Computed values

Calculations on orthorhombic Sc2Te3 (scandium sesquitelluride) (space group No. 70) (+0.5% (100) biaxial strain) with HSE06 yield a longest distance from Te to its first shell of neighbours of 2.962 Å and a strain normal to the (100) plane of -0.317 %.
Calculations on monoclinic CdCu2GeSeTe3 (space group No. 8) (-1.5% (001) biaxial strain) with r2SCAN yield a longest distance from Te to its first shell of neighbours of 2.828 Å and a strain normal to the (001) plane of 1.869 %.